[rev-vdW-DF2] scandium titanium tin nitride ScTiSnN (P-3m1, #164): unit cell volume (Z = 2) = 124.9 Å³
[r2SCAN] Pd-Au compound PdAu2 (I4/mmm, #139): unit cell volume (6 atoms) = 99.68 Å³, volume per atom = 16.61 Å³
[r2SCAN] KZr2O2N (R3m, #160): unit cell volume (hexagonal axes) = 484.9 Å³, number of formula units Z = 6
[r2SCAN] Al2PbAs2Se (R3m, #160): unit cell volume (hexagonal axes) = 454.0 Å³, number of formula units Z = 3, volume per atom = 25.22 Å³
[r2SCAN+rVV10] cesium rubidium platinum hydride CsRbPtH2 (R3m, #160): unit cell volume (hexagonal axes, 15 atoms) = 442.5 Å³
[HSE06] IrRhZnSn (F-43m): unit cell volume = 240.5 Å³, number of atoms in the cell = 16, volume per atom = 15.03 Å³
[r2SCAN+U] CaAgCoF6 (Pc): unit cell volume = 465.5 Å³, number of formula units Z = 4
[r2SCAN] Ca-La-Pd-Pt compound CaLaPdPt (F-43m, #216): unit cell volume = 366.2 Å³, number of atoms in the cell = 16
[r2SCAN] CuVN2 (R-3m): unit cell volume (hexagonal axes) = 109.3 Å³, number of formula units Z = 3
[LDA] PbZn5S3Se3 (Cm, #8): unit cell volume = 531.1 Å³, number of formula units Z = 2, volume per atom = 22.13 Å³
[r2SCAN+rVV10] rubidium potassium thallium chloride RbK2TlCl4 (P2/m, #10): unit cell volume (8 atoms) = 255.1 Å³, volume per atom = 31.89 Å³
[r2SCAN+rVV10] barium holmium indium telluride Ba2HoInTe5 (Cmc21, #36): unit cell volume (Z = 4) = 1304 Å³
[PBEsol] tin phosphide SnP (I4mm, #107): unit cell volume (4 atoms) = 86.22 Å³
[r2SCAN+U] PuBrCl2 (Cc, #9): unit cell volume (Z = 4) = 555.4 Å³
[r2SCAN+rVV10] GeTe2 (I-42d, #122): unit cell volume (Z = 4) = 406.1 Å³, volume per atom = 33.84 Å³
[r2SCAN+rVV10] Cu3Si2Bi3 (P-31m, #162): unit cell volume (16 atoms) = 338.4 Å³
[PET-OMat-S (machine-learned potential)] MgMn6Se5Te2 (R3m, #160): unit cell volume (hexagonal axes, Z = 3) = 1171 Å³
[r2SCAN] Rh5GaAl2 (Pbam): unit cell volume = 217.0 Å³, number of formula units Z = 2, volume per atom = 13.56 Å³
[PBEsol] Ca-Mg-Bi compound CaMg2Bi2 (P-3m1, #164): unit cell volume (5 atoms) = 147.4 Å³
[r2SCAN] Ca-Pd-Zn-Cd compound Ca4Pd4ZnCd (C2/m, #12): unit cell volume = 438.7 Å³, number of atoms in the cell = 20
[rev-vdW-DF2] BAsH5Br (Cmc21, #36): unit cell volume = 471.1 Å³, number of formula units Z = 4, volume per atom = 14.72 Å³
[r2SCAN] LaNb3O9 (C2): unit cell volume = 737.9 Å³, number of atoms in the cell = 52
[rev-vdW-DF2] 1T-SnSe2 (P-3m1): unit cell volume (Z = 1) = 80.68 Å³, volume per atom = 26.89 Å³
[LAK] rock-salt RbCl: unit cell volume (Z = 4) = 282.5 Å³
[PBE] PbRuO3 (Pm-3m): unit cell volume = 63.31 Å³, number of atoms in the cell = 5
[r2SCAN] potassium calcium hydride KCaH3 (Pnma, #62): unit cell volume (Z = 4) = 350.6 Å³
[AM05] CoNi5In2 (I4/mmm): unit cell volume = 199.7 Å³, number of atoms in the cell = 16
[PBEsol] B2Ga2Al3P7 (R3m, #160): unit cell volume (hexagonal axes, 42 atoms) = 747.2 Å³
[r2SCAN] iron rhodium beryllium silicide Fe2Rh3Be4Si (P4/mmm, #123): unit cell volume (10 atoms) = 104.7 Å³, volume per atom = 10.47 Å³
[PBEsol] MgTlSbCl6 (P312): unit cell volume (Z = 1) = 266.7 Å³
[PBEsol] K2SnSeTe (P21/m, #11): unit cell volume = 382.6 Å³, number of atoms in the cell = 10, volume per atom = 38.26 Å³
[r2SCAN] Y2PdGe (Amm2): unit cell volume = 182.9 Å³, number of formula units Z = 2